{"formula": "PbSbNO2", "sg": "Ima2", "xc": "DFT-PBEsol", "remark": "doubtful: the gap is so narrow that the bands may be inverted", "harmonic mean of the directional hole effective masses [mₑ]": 0.596}
{"formula": "Pt(001) in contact with SrHfO₃(001) (orthorhombic perovskite type)", "xc": "r²SCAN+rVV10", "remark": "this method failed a lab check: a work of adhesion's change between two substrates", "work of separation [J/m2]": 1.68, "work of adhesion (capped at twice the metal surface energy) [J/m2]": 1.68, "wetting angle [°]": 109}
{"formula": "Ni₅GeSe₂", "sg": "I4/mmm", "xc": "r²SCAN+rVV10", "V/N [Å3/atom]": 14.3}
{"formula": "V₄Sc₂Ge₃C₃", "sg": "C2/c", "xc": "DFT-r2SCAN", "V/N [Å3/atom]": 13.0}
{"formula": "RhCoAs(100) surface", "sg": "Pnma", "case": "top layer Rh, then Co", "xc": "DFT-r2SCAN", "local magnetic moment of the topmost Co atoms [μ_B]": 1.32}
{"formula": "silver pyrosilicate", "sg": "P2/c", "xc": "DFT-r2SCAN", "G [GPa]": 17.8, "Young's modulus (Y) [GPa]": 49.9, "ν": 0.40, "density ρ [g/cm^3]": 6.72, "bulk modulus (K) [GPa]": 81.6, "elastic anisotropy index Aᵁ": 0.94, "lab value": "density = 6.58 g/cm³ (monoclinic, single crystal)"}
{"formula": "Rb3Ca2Cl7", "sg": "I4/mmm", "xc": "DFT-HSE06", "calculated VBM–CBM gap [eV]": 6.33}
{"formula": "RuHf₂₉N₄₀", "sg": "C2/m", "xc": "DFT-r2SCAN", "remark": "the magnetic order is undecided", "net magnetic moment μ [μB per atom]": 0.03}
{"formula": "SnZn₂Zr₂", "sg": "C2/m", "xc": "DFT-r2SCAN", "calculated VBM–CBM gap [eV]": 0.00}
{"formula": "CuAuRb₂Se₂", "sg": "C2/m", "case": "-2% uniaxial strain along [001]", "xc": "DFT-PBEsol", "wavenumber of the lowest-lying optical phonon at the Brillouin zone centre (negative if imaginary) [cm⁻¹]": 25.62, "⟨ε_∞⟩": 5.263, "long-wavelength refractive index n_∞ averaged over polarisation directions": 2.294}
{"formula": "langbeinite-type W₃Mg₂Cs₂O₁₂", "xc": "DFT-HSE06", "calculated VBM–CBM gap [eV]": 6.40}
{"formula": "ordered NiSb₀.₇₅As₀.₂₅", "sg": "P-6m2", "xc": "DFT-r2SCAN", "reflection dip wavelength λ_dip [nm]": 440, "reflectance R(λ_dip) [%]": 34}
{"formula": "ZrMgSr₂S₅", "sg": "Cmc2₁", "xc": "DFT-r2SCAN", "dimensionless Fröhlich coupling strength for electrons": 2.73, "electron polaron binding energy [meV]": 90, "electron polaron effective mass [mₑ]": 1.6, "Frohlich coupling strength for holes": 2.75, "binding energy of the hole polaron [meV]": 92, "m* (hole polaron) [mₑ]": 1.6}
{"formula": "Nb₄IrS₈", "sg": "P6₃/mmc", "xc": "DFT-r2SCAN", "electron occupation of the 5d subshell per iridium atom": 7.5, "DOS-weighted average of E − E_F over occupied Ir 5d states [eV]": -3.83, "electron occupation of the 4d subshell per niobium atom": 4.2, "DOS-weighted average of E − E_F over occupied Nb 4d states [eV]": -3.35, "electron occupation of the 3p subshell per sulfur atom": 4.4, "DOS-weighted average of E − E_F over occupied S 3p states [eV]": -4.21}
{"formula": "a-In₀.₆₉Ga₀.₃₁O₁.₅", "xc": "r²SCAN+rVV10", "remark": "a learned potential made the glass", "density ρ [g/cm^3]": 6.378, "Young's modulus (Y) [GPa]": 109.330, "average cation coordination": 5.254, "average distance between bonded atoms [Å]": 2.090, "formation energy per atom [eV/atom]": -1.845}
{"formula": "Mn₂SrCl₆", "sg": "P-31m", "xc": "r²SCAN+U+rVV10", "E_f [eV/atom]": -2.02}
{"formula": "monoclinic trinickel tetraselenide(001) surface", "case": "no spin", "xc": "RPBE", "workfunction [eV]": 4.92}
{"formula": "CuAgOS", "sg": "P2₁/m", "xc": "DFT-r2SCAN", "E_f [eV/atom]": -0.29}
{"formula": "LiInAs", "sg": "P-3m1", "xc": "DFT-r2SCAN", "V_zz at the Li nucleus [×10²¹ V/m²]": -0.042, "electric field gradient asymmetry η at the lithium nucleus": 0.00, "Li quadrupolar coupling constant C_Q (absolute value) [MHz]": 0.041, "highest ν_NQR(Li) [MHz]": 0.020, "V_zz at the In nucleus [×10²¹ V/m²]": -11.1, "electric field gradient asymmetry η at the indium nucleus": 0.00}
{"formula": "Co2CuGe2", "sg": "Pmma", "xc": "DFT-r2SCAN", "E_f [eV/atom]": -0.06}
{"formula": "Ga₂Au₄Mg₂Sr₃", "sg": "P-3m1", "case": "neutral Sr vacancy defect (Vac_{Sr}) (12-fold site), 33-atom cell", "xc": "DFT-HSE06", "N(E) within ~0.4 eV of E_F [states/eV per atom]": 0.430}
{"formula": "Pt₅Re", "sg": "Cmmm", "xc": "PET-OMat-S (machine-learned potential)", "wavenumber of the lowest-lying optical phonon at the Brillouin zone centre (negative if imaginary) [cm⁻¹]": 89.90}
{"formula": "cubic strontium disilicide", "case": "p-type conduction", "xc": "r²SCAN + spin-orbit coupling", "remark": "The undoped crystal's own electrons and holes change the coefficient by 10 μV/K or more up to 10²⁰ per cm³ at 300 K, up to 10²⁰ at 600 K and up to 10²⁰ at 900 K, and the second set's often at heavier doping and lower temperature too. Those values hang on the overlap, and on giving electrons and holes the same relaxation time. r2SCAN can close a real gap. HSE06 gives these bands a gap of 0.05 eV", "maximum power factor divided by relaxation time at 300 K [×10¹⁰ W/(m K² s)]": 11, "maximum power factor divided by relaxation time at 600 K [×10¹⁰ W/(m K² s)]": 25, "maximum power factor divided by relaxation time at 900 K [×10¹⁰ W/(m K² s)]": 30}
{"formula": "HfCu₂Se₃", "sg": "C2/m", "xc": "DFT-PBEsol", "wavenumber of the lowest-lying optical phonon at the Brillouin zone centre (negative if imaginary) [cm⁻¹]": 40.45, "average lattice thermal conductivity at 300 K [W/(m K)]": 2.036, "mean phonon thermal conductivity κ_ph at 300 K, excluding phonon-isotope scattering [W/(m K)]": 2.041}